With r2SCAN+rVV10 with HSE06 band edges, we obtain for an O-on-As substitution (OAs) in Ba₂GeAs₂ in P2₁/c (atomic position 4e: 0.24, 0.6, 0.66) a zero-phonon line (ZPL) for hole capture at q = 0 of 0.57 eV, a Franck–Condon relaxation energy on hole trapping by the 0 charge state of 0.24 eV, an average phonon energy for hole capture in charge state 0 of 19 meV, a S (Huang–Rhys, lower bound) for h⁺ capture at q = 0 of 12.1, a classical activation barrier to radiationless hole capture at a centre of charge 0 of 0.12 eV and a peak photon energy emitted if hole capture by the 0 charge state is radiative of 0.33 eV.
Calculations on IrInSr₂O₆ in C2/m with r2SCAN shifted to the HSE06 gap yield a theoretical absorption onset energy minus bandgap of 0.03 eV, a direct absorption onset at α = 10 μm⁻¹ of 1.57 eV, an optical absorption coefficient for vertical transitions at a wavelength of 589 nm of 7.6 per μm and an ideal PCE at 0.5 μm absorber thickness (direct transitions only) of 30.4 %.
With r2SCAN shifted to the HSE06 gap, we obtain for Mo₂AlAgO₈ in C2/c a direct absorption onset at α = 1 μm⁻¹ of 4.43 eV, a theoretical absorption onset energy minus bandgap of 0.07 eV, a direct absorption onset at α = 10 μm⁻¹ of 4.61 eV, an optical absorption coefficient for vertical transitions at a wavelength of 589 nm of 0.00 per μm and an ideal PCE at 0.5 μm absorber thickness (direct transitions only) of 0.0 %.
Calculations on a La-on-Ca substitution (La_{Ca}) in VCa₂O₄Cl in Pbcm (4d (0.36, 0.53, 0.25), growth limit minimizing the defect's ΔHf) with r2SCAN with HSE06 band edges (remark: further charges may be stable) yield a formation energy for EF in the middle of the band gap of -0.78 eV.
With LDA, we obtain for SnPbO₂ in Pmmn (at the lattice parameters of BaSnO₂) a theoretical minimum vertical band gap of 0.976 eV.
Calculations on rhombohedral erbium oxyfluoride (calculated at 600 K) with r²SCAN yield a median phonon mean free path for heat conduction of 8.7 nm, a median vg of heat-carrying phonons of 2.8 km s⁻¹ and a median relaxation time of heat-carrying phonons of 3.1 ps.
Calculations on Al₄B₂As₃Sb₃ in P3m1 with sX-LDA yield a theoretical bandgap of 0.00 eV.
With HSE06, we obtain for Tl2SBr5Cl in I4mm a theoretical bandgap of 2.31 eV.